Computed values

orthorhombic Cs3AlSb2 (Ibam) by r2SCAN+SOC → valence spin splitting 0.00 meV, valence spin splitting coefficient α 0.00 eV Å, conduction spin splitting 0.00 meV, conduction spin splitting coefficient α 0.00 eV Å
Cs3CaZn2F9 (P-3m1) by r2SCAN+SOC → valence spin splitting 0.00 meV, valence spin splitting coefficient α 0.00 eV Å, conduction spin splitting 0.00 meV, conduction spin splitting coefficient α 0.00 eV Å